Calculated properties

formula	symmetry	method	calculated least direct gap [eV]
monoclinic RbAcSiSe₄	P2₁/m, #11	HSE	3.20